Simulation summary

- La3SbAs2 (Immm): r²SCAN+rVV10 reflectance at 450 nm 35 %, reflectance at 550 nm 33 %, reflectance at 633 nm 34 %, reflectance at 650 nm 35 %
- LiAcMgPt2 (I-4m2): r2SCAN reflectance at 450 nm 43 %, reflectance at 550 nm 49 %, reflectance at 633 nm 51 %, reflectance at 650 nm 52 %
- LuTiSi (P4/nmm, no. 129): r2SCAN reflectance at 450 nm 52 %, reflectance at 550 nm 49 %, reflectance at 633 nm 46 %, reflectance at 650 nm 44 %
- ZrCoIrAl (F-43m): r2SCAN reflectance at 450 nm 47 %, reflectance at 550 nm 45 %, reflectance at 633 nm 42 %, reflectance at 650 nm 42 %
- Mn$_{2}$VGa (P4/mmm, no. 123): r2SCAN reflectance at 450 nm 50 %, reflectance at 550 nm 48 %, reflectance at 633 nm 51 %, reflectance at 650 nm 51 %
- Zr$_{2}$TaRu$_{5}$B$_{2}$ (P4/mbm, no. 127): r2SCAN reflectance at 450 nm 56 %, reflectance at 550 nm 55 %, reflectance at 633 nm 54 %, reflectance at 650 nm 54 %
- SrPF (Cmcm, no. 63): r2SCAN reflectance at 450 nm 9 %, reflectance at 550 nm 36 %, reflectance at 633 nm 37 %, reflectance at 650 nm 37 %
- Mg$_{6}$AuIn (P4/mmm, no. 123): r2SCAN reflectance at 450 nm 81 %, reflectance at 550 nm 82 %, reflectance at 633 nm 81 %, reflectance at 650 nm 81 %
- V$_{5}$MnRu$_{2}$ (I4/mmm, no. 139): r2SCAN reflectance at 450 nm 61 %, reflectance at 550 nm 63 %, reflectance at 633 nm 64 %, reflectance at 650 nm 64 %
- La2MgN (R3m): r²SCAN+rVV10 reflectance at 450 nm 40 %, reflectance at 550 nm 55 %, reflectance at 633 nm 58 %, reflectance at 650 nm 60 %
- Sr$_{2}$MgIn$_{8}$ (P4/mmm, no. 123): r2SCAN reflectance at 450 nm 78 %, reflectance at 550 nm 79 %, reflectance at 633 nm 80 %, reflectance at 650 nm 80 %
- HfNbNi$_{2}$Si$_{4}$ (P4mm, no. 99): r2SCAN reflectance at 450 nm 49 %, reflectance at 550 nm 52 %, reflectance at 633 nm 53 %, reflectance at 650 nm 53 %
- BaSrZnGe (F-43m, no. 216): r2SCAN reflectance at 450 nm 68 %, reflectance at 550 nm 56 %, reflectance at 633 nm 53 %, reflectance at 650 nm 54 %
- HfPd$_{2}$Zn (Pmmn, no. 59): r2SCAN reflectance at 450 nm 49 %, reflectance at 550 nm 49 %, reflectance at 633 nm 50 %, reflectance at 650 nm 50 %
- ScHfP$_{2}$ (I4$_{1}$/amd, no. 141): r2SCAN reflectance at 450 nm 37 %, reflectance at 550 nm 34 %, reflectance at 633 nm 30 %, reflectance at 650 nm 30 %
- HfNi$_{15}$Si$_{4}$ (P4/mmm, no. 123): r2SCAN reflectance at 450 nm 55 %, reflectance at 550 nm 65 %, reflectance at 633 nm 67 %, reflectance at 650 nm 67 %
- Pd$_{15}$Bi$_{4}$Sb (P4/mmm, no. 123): r2SCAN reflectance at 450 nm 64 %, reflectance at 550 nm 65 %, reflectance at 633 nm 66 %, reflectance at 650 nm 66 %
- MoFe$_{5}$ (F-43m, no. 216): r2SCAN reflectance at 450 nm 53 %, reflectance at 550 nm 59 %, reflectance at 633 nm 62 %, reflectance at 650 nm 62 %
- Pd$_{8}$TeSe$_{2}$ (C2/m, no. 12): r2SCAN reflectance at 450 nm 46 %, reflectance at 550 nm 52 %, reflectance at 633 nm 55 %, reflectance at 650 nm 56 %
- Sr2Cu2Ga3 (C2/m): r2SCAN reflectance at 450 nm 43 %, reflectance at 550 nm 57 %, reflectance at 633 nm 61 %, reflectance at 650 nm 61 %
- Ca$_{2}$N (R-3m, no. 166): r²SCAN+rVV10 reflectance at 450 nm 20 %, reflectance at 550 nm 21 %, reflectance at 633 nm 17 %, reflectance at 650 nm 16 %
- La$_{2}$Pd$_{5}$Zn$_{5}$ (Pmmm, no. 47): r2SCAN reflectance at 450 nm 44 %, reflectance at 550 nm 50 %, reflectance at 633 nm 58 %, reflectance at 650 nm 60 %
- Ba4GaI2Br (P2/m): r²SCAN+rVV10 reflectance at 450 nm 17 %, reflectance at 550 nm 21 %, reflectance at 633 nm 24 %, reflectance at 650 nm 26 %
- ScHfTi (Cmcm, no. 63): r2SCAN reflectance at 450 nm 53 %, reflectance at 550 nm 56 %, reflectance at 633 nm 56 %, reflectance at 650 nm 54 %